Computed values

Compound; Space group; Method; Result
MgCrO4; C2/m; r²SCAN; "mean phonon frequency (Mg) 298 cm-1; mean phonon frequency (Cr) 456 cm-1; mean phonon frequency (O) 451 cm-1"
CaMgPSbSr; Cmc2_1; r²SCAN+rVV10; "mean phonon frequency (Sr) 106 cm-1; mean phonon frequency (Ca) 170 cm-1; mean phonon frequency (Mg) 236 cm-1; mean phonon frequency (Sb) 107 cm-1; mean phonon frequency (P) 222 cm-1"
Br9Rb3Rh2; P6_3/mmc; r²SCAN+rVV10; "mean phonon frequency (Rb) 61 cm-1; mean phonon frequency (Rh) 193 cm-1; mean phonon frequency (Br) 113 cm-1"
AsCaPSrZn; Cmc2_1; r²SCAN; "mean phonon frequency (Sr) 107 cm-1; mean phonon frequency (Ca) 195 cm-1; mean phonon frequency (Zn) 132 cm-1; mean phonon frequency (As) 146 cm-1; mean phonon frequency (P) 235 cm-1"